Calculated properties

When Cr3 Nb5 Se20 (space group Pm) is calculated with DFT-HSE06, the calculated energy gap is 0.00 eV.
We ran DFT-r2SCAN on Rh2 Ru1 Ti1 (space group P4/mmm) and found that its calculated energy gap is 0.00 eV.
We ran DFT-HSE06 on LuS2 (space group P21/c) and found that its calculated energy gap is 0.95 eV.
We ran DFT-r2SCAN on Ge3 Ta1 Ti4 (space group I4/mcm) and found that its calculated energy gap is 0.00 eV.
When B1 Ga2 In1 P4 (space group R3m) ((0001)-plane biaxial strain: +1%, cell clamped out of plane) is calculated with DFT-HSE06, the calculated energy gap is 0.83 eV.
We ran DFT-HSE06 on O8 Sr1 Ti1 V2 (space group P-3m1) and found that its calculated energy gap is 3.76 eV.
We ran DFT-r2SCAN on Au6 Ti1 Y1 (space group Pmm2) and found that its calculated energy gap is 0.00 eV.
When manganic fluoride (space group Pm-3m) is calculated with DFT-r2SCAN, the calculated energy gap is 0.00 eV.
We ran HISS on Au2 Se4 Si1 Sr1 (space group I222) and found that its calculated energy gap is 2.08 eV.
We ran DFT-HSE06 on O4 Pu1 Zn1 (space group Pnc2) and found that its calculated energy gap is 2.29 eV.
When Ca2 O6 W1 Zn1 (space group I4/m) (in the unit cell of Sr2ZnWO6) is calculated with DFT-HSE06, the calculated energy gap is 4.51 eV.
When As1 P1 Sb2 (space group Pm) is calculated with DFT-HSE06, the calculated energy gap is 0.00 eV.